{"compound": "cubic intermetallic MnGa4", "space_group": "#229", "method": "r2SCAN", "net spin moment [μB per atom]": 0.0}
{"compound": "Tl3Pu2O7", "space_group": "Cmmm", "method": "r²SCAN+rVV10", "net spin moment [μB per atom]": 0.0}
{"compound": "LiRu7Rh4", "space_group": "P3m1", "method": "r2SCAN", "net spin moment [μB per atom]": 0.0}
{"compound": "Ni2Ge3O8", "space_group": "C2/m", "method": "r²SCAN+U", "net spin moment [μB per atom]": 0.0}
{"compound": "monoclinic Cu2MgV2O8 (copper magnesium vanadium oxide)", "space_group": "#12", "method": "r²SCAN+U", "net spin moment [μB per atom]": 0.0}
{"compound": "MgBeSi2As4", "space_group": "I-4", "method": "r²SCAN+rVV10", "net spin moment [μB per atom]": 0.0}
{"compound": "monoclinic KLiNpBr5 (potassium lithium neptunium bromide)", "space_group": "#15", "method": "r²SCAN+U", "net spin moment [μB per atom]": 0.5}
{"compound": "FeS2I", "space_group": "C2/m", "system": "+3% biaxial strain in the (001) plane", "method": "r2SCAN", "net spin moment [μB per atom]": 0.0}
{"compound": "cubic perovskite SrLiH3", "method": "r²SCAN+rVV10", "net spin moment [μB per atom]": 0.0}
{"compound": "hexagonal Fe3MnGeTe2", "space_group": "#194", "method": "r2SCAN", "remark": "the magnetic order is undecided", "net spin moment [μB per atom]": 0.5}
{"compound": "Ta4FeCu3", "space_group": "Pmmm", "method": "r2SCAN", "net spin moment [μB per atom]": 0.2}
{"compound": "monoclinic Ni2Li3SbO6", "space_group": "#12", "method": "r²SCAN+U", "net spin moment [μB per atom]": 0.0}
{"compound": "TaMo2TcS8", "space_group": "Cmcm", "method": "HSE06+D3", "net spin moment [μB per atom]": 0.0}
{"compound": "Sr2RhO4", "space_group": "I4/mmm", "method": "r2SCAN", "remark": "the magnetic order is undecided", "net spin moment [μB per atom]": 0.2}
{"compound": "CsTiBr3", "space_group": "C2/m", "method": "r²SCAN+U+rVV10", "net spin moment [μB per atom]": 0.0}
{"compound": "Ba6UO8", "space_group": "Fm-3m", "method": "r²SCAN+U", "net spin moment [μB per atom]": 0.1}